DFT results

formula, space group, case, method, remark, result
hexagonal RbSr(CO3)F, "P-6m2, no. 187", -, r2SCAN, -, energy above hull 0.0 meV/atom; cohesive energy 5.40 eV/atom; density 3.60 g/cm³
monoclinic CaCeFeN3, "P21/m, no. 11", -, r2SCAN, -, energy of formation -0.98 eV/atom
monoclinic Sc3IrGa3, "C2/m, no. 12", -, r2SCAN, -, reflectance (450 nm) 44 %; reflectance (550 nm) 50 %; reflectance (633 nm) 52 %; reflectance (650 nm) 53 %
CsBaSb, P4/nmm, -, HSE06, -, volume 53.5 Å³/atom
monoclinic Ga2Al2GeO8, "C2/m, no. 12", T = 300 K, r2SCAN, -, lattice thermal conductivity within one 100 nm grain (a) 6.1 W/(m K); lattice thermal conductivity within one 100 nm grain (b) 22 W/(m K); lattice thermal conductivity within one 100 nm grain (c) 7.7 W/(m K)
Hf3Ge2 (111)/InSb (110), -, -, r2SCAN+rVV10, this method failed a lab check: work of separation, work of separation 1.94 J/m²
monoclinic CoNiRh, "P21/m, no. 11", -, r2SCAN, -, energy of formation 0.02 eV/atom
LaPt2CuZn, I-4m2, -, r2SCAN, -, colour CIELAB (L*) 74; colour CIELAB (a*) 2; colour CIELAB (b*) -2; colour CIELAB (C*) 3